## Fr2Ti2O5 in C2/m, 600 K
r²SCAN+U results
median mean free path of heat carriers: 2.4 nm
median vg (heat carriers): 2.0 km s⁻¹
τ_median of heat-conducting phonons: 2.3 ps

## Li4Ge2S3O3 in P1
HSE results
theoretical VBM–CBM gap: 1.25 eV

## AgCu5 in P4/mmm, at 5 GPa
BEEF-vdW results
lowest optical phonon frequency at Γ (imaginary shown as negative): 81.66 1/cm

## La3HfBi5 in P6_3/mcm, Sr substitutional on La (Sr_La), 1 in every 12 substituted
vdW-DF results
DOS within ~0.4 eV of EF: 0.355 states/eV per atom

## fluoborite (Mg3(BO3)F3)
r²SCAN results
ρ: 3.02 g/cm3
energy above the lowest-energy combination of other phases: -21 meV/atom
cohesive energy Ec: 5.59 eV per atom
experimental value: density 2.98 g/cm³ (fluoborite, natural mineral)

## As2Te3 in P2_1/c
HSE06+D3 results
theoretical minimum direct band gap: 0.84 eV
theoretical band gap with SOC: 0.57 eV
ρ: 6.47 g/cm3
energy above the lowest-energy combination of other phases: 35 meV/atom
experimental value: band gap 1.0 eV, density 6.1 g/cm³

## NbPt4 in Imma
r²SCAN results
real dielectric function ε1(633 nm): 10
absorptive part ε2 of the complex permittivity for 633 nm light: 40

## IrSb2(0 0 1) slab in P2_1/c, Sb termination above Sb and Ir
r²SCAN results
azimuthally averaged tensile surface stress: -0.5 N/m

## monoclinic HfO2 in P2_1/c, Sr–Ca complex (Sr_Hf–Ca_Hf)
HSE results
remark: shallow levels aren't counted
most negative thermodynamically stable charge state: -4 e

## PuTe2Se in Cmcm
r²SCAN+rVV10 results
net magnetic moment μ: 0.00 Bohr magnetons per atom

## AgPaS3 in Pmc21
r²SCAN results
electric field gradient Vzz at Ag: 3.27 ×10²¹ V/m²
electric field gradient asymmetry η at the silver nucleus: 0.63

## K2Cu(CO3)2 in Fdd2
r²SCAN results
maximum local moment m_max: 0.66 μB
magnetization: 0.08 T
energy advantage of parallel spin alignment over the best alternative arrangement: 1 meV per magnetic atom

## a-La0.6Zr0.4O1.7 in contact with GaN
r²SCAN with hybrid band edges results
remark: a learned potential made the glass
band offset VBM(GaN) − VBM(La0.6Zr0.4O1.7): 0.683 eV

## Ti2FeNiPt2Ga2 in P-4m2
r²SCAN+SOC results
MAE per unit volume: -0.22 MJ/m³

## VPt6Ga in P4/mmm
r²SCAN results
DOS at EF: 0.63 per eV per atom

## Mo2WGa3O12 in C2/m
PBEsol+DMFT results
largest screened d-shell local moment in the paramagnetic phase: 0.327 μB
max. d-shell μ_inst: 1.579 μB
quasiparticle mass enhancement 1/Z: 1.496

## KYMgS3 in P2_1/m
r²SCAN+rVV10 shifted to the HSE06 gap results
optical absorption edge at 1 μm⁻¹ (direct transitions only): 4.19 eV
theoretical optical absorption onset relative to Eg: 0.44 eV
optical absorption edge at 10 μm⁻¹ (direct transitions only): 4.47 eV
direct-transition absorption coefficient α(589 nm): 0.00 per μm
maximum theoretical PV efficiency for a 0.5-micrometer-thick absorber (direct absorption only): 0.0 %

## Na2ZnBr4(0 1 0) slab in Pnma
r²SCAN results
surface energy per unit area: 0.21 J m-2

## ordered AgInSe1.5S0.5 in C2, N substitutional on S (N_S), under the most favorable growth conditions for the defect
r²SCAN+rVV10 with HSE06 band edges results
ΔEf(q = +1) with the Fermi energy at the VBM: 3.93 eV
ΔEf(q = 0) with the Fermi energy at the VBM: 3.41 eV
ΔEf(q = -1) with the Fermi energy at the VBM: 4.03 eV

## chalcopyrite CaGeN2, missing N atom (v_N)
r²SCAN with HSE06 band edges results
remark: The perfect crystal gains by a distortion that a defect or a carrier set off in another calculation, so it is probably unstable at 0 K, and these numbers are for the undistorted form
acceptor level (0/−) above Ev: 2.44 eV
acceptor level (0/−) below Ec: 1.59 eV

## Zr2FeAg in P4/mmm
r²SCAN results
DOS at EF: 0.84 per eV per atom

## Cu2MnSn3S8 in R-3m
r²SCAN results
electric field gradient Vzz at Cu: 0.50 ×10²¹ V/m²
electric field gradient asymmetry η at the copper nucleus: 0.03
modulus of the copper nuclear quadrupole coupling e²Qq/h: 2.68 MHz
frequency of the uppermost Cu NQR line: 1.34 MHz
electric field gradient Vzz at Mn: 0.14 ×10²¹ V/m²
electric field gradient asymmetry η at the manganese nucleus: 0.41

## CdBeS2 in I-42d
r²SCAN results
remark: signs depend on the cell's orientation
ionic Pockels tensor component r63^ion: -0.92 pm/V
ionic Pockels tensor component r41^ion: -0.15 pm/V

## MgInGa6 in P4/mmm
r²SCAN results
electric field gradient Vzz at Mg: -0.21 ×10²¹ V/m²
electric field gradient asymmetry η at the magnesium nucleus: 0.00
modulus of the magnesium nuclear quadrupole coupling e²Qq/h: 1.01 MHz
frequency of the uppermost Mg NQR line: 0.302 MHz
electric field gradient Vzz at In: 2.12 ×10²¹ V/m²
electric field gradient asymmetry η at the indium nucleus: 0.00